When Sr3FeMoO7 (I4mm) is calculated with Meep, on r2SCAN+U with the gap of HSE06, the extinction ratio of the wire grid at 248 nm is 18.1 dB and the WGP transmission T (λ = 248 nm) is 49 %.